According to r²SCAN, monoclinic Lu(SeO3)F (P2_1/m) has a unit cell volume of 193.0 Å³ and a number of formula units Z of 2.
According to r2SCAN+rVV10, rhombohedral AISe (R-3m) has a unit cell volume (hexagonal axes, Z = 3) of 265.9 Å³.
According to PET-OMat-S (machine-learned potential), tetragonal Y2PdMn3Al4 (P-4m2) (remark: doubtful: it relaxed to a cell whose proportions differ from the given one's by over 8%) has a unit cell volume of 181.5 Å³, a number of formula units Z of 1 and a volume per atom of 18.15 Å³.
According to r2SCAN+rVV10, hexagonal Nd3MnBi5 (P6_3/mcm) has a unit cell volume of 516.1 Å³ and a number of atoms in the cell of 18.
At the r2SCAN+rVV10 level, trigonal germanium(II) selenide (P3m1) shows a unit cell volume of 52.65 Å³ and a number of atoms in the cell of 2.
At the r2SCAN+U level, BIG (BIG) shows a unit cell volume (Z = 8) of 2018 Å³ and a volume per atom of 12.61 Å³.
According to r²SCAN, Sc2Ti2O7 (Fd-3m) has a unit cell volume of 939.8 Å³, a number of atoms in the cell of 88 and a volume per atom of 10.68 Å³.
According to HSE, orthorhombic MgZr3Pt2AuAl2 (Amm2) has a unit cell volume of 329.8 Å³, a number of formula units Z of 2 and a volume per atom of 18.32 Å³.
According to GGA-PBEsol, orthorhombic V3Pt5 (Amm2) has a unit cell volume of 225.4 Å³ and a number of atoms in the cell of 16.
At the r²SCAN level, orthorhombic bismuth orthoniobate (Cmmm) shows a unit cell volume of 169.4 Å³ and a number of formula units Z of 2.
According to AM05, hexagonal V2GaB (P6_3/mmc) has a unit cell volume (8 atoms) of 97.15 Å³.
According to vdW-DF2, zinc-blende SiGe (F-43m) has a unit cell volume (8 atoms) of 191.9 Å³ and a volume per atom of 23.98 Å³.
According to PET-OMat-S (machine-learned potential), InGaN2 (Pmc21) has a unit cell volume of 110.3 Å³, a number of formula units Z of 2 and a volume per atom of 13.79 Å³.
At the mBEEF level, hexagonal ZrNbAl4 (P6/mmm) shows a unit cell volume (6 atoms) of 101.2 Å³ and a volume per atom of 16.86 Å³.
According to GGA-PBE, cubic strontium hafnium oxide has a unit cell volume (Z = 1) of 70.87 Å³.
According to r2SCAN+rVV10, monoclinic YBi14MoAs8S12 (Cm) has a unit cell volume of 1873 Å³ and a number of formula units Z of 2.